{"formula": "orthorhombic Ca2TaWN5", "sg": "Cmc21", "xc": "DFT-r2SCAN", "elastic constant (C11) [GPa]": 272, "elastic constant (C12) [GPa]": 16.4, "elastic constant (C13) [GPa]": 30.5, "elastic constant (C22) [GPa]": 56.7, "elastic constant (C23) [GPa]": 56.9, "elastic constant (C33) [GPa]": 128}
{"formula": "GaAlSb2", "sg": "I-42d", "xc": "r2SCAN and r2SCAN+rVV10", "refractive indices for light polarised (across c)": 3.497, "refractive indices for light polarised (along c)": 3.481}
{"formula": "Ba2NiIrIn4", "sg": "Amm2", "xc": "DFT-r2SCAN", "width of hyperbolic range [eV]": 0.00, "mean interband ε2 from 800 to 2500 nm": 35}
{"formula": "(01-18) rhombohedral Zr5Ta4C5N4 surface", "sg": "R-3m", "xc": "DFT-r2SCAN", "surface energy [J/m²]": 2.2}
{"formula": "monoclinic Sr3Al2P4", "sg": "C2/c", "case": "aluminum interstitial", "xc": "DD-RSH-CAM", "transition level above valence band (+3/+2) [eV]": 1.33, "transition level below conduction band (+3/+2) [eV]": 0.85, "transition level above valence band (+2/+1) [eV]": 1.37, "transition level below conduction band (+2/+1) [eV]": 0.80, "transition level above valence band (+1/0) [eV]": 1.69, "transition level below conduction band (+1/0) [eV]": 0.48}
{"formula": "tetragonal Cd2SnSiP4", "sg": "I-4", "case": "substitutional aluminum impurity at the silicon site", "xc": "r2SCAN with HSE06 band edges", "transition level above valence band (+1/-1) [eV]": 0.21, "transition level below conduction band (+1/-1) [eV]": 1.75}
{"formula": "cubic TiTaNbW", "sg": "F-43m", "xc": "DFT-r2SCAN", "log moment slope with log volume": 2.83, "hydrostatic bulk modulus [GPa]": 193}
{"formula": "(1 0 0) monoclinic Cu2HgGeSe2S2 surface", "sg": "C2", "xc": "DFT-r2SCAN", "surface ionization energy [eV]": 5.0}